Simulation summary

Mg<sub>3</sub>Hf<sub>2</sub> (R-3m, no. 166) by r²SCAN => interband ε2 (3 eV) 9.7, interband ε2 (5 eV) 2.9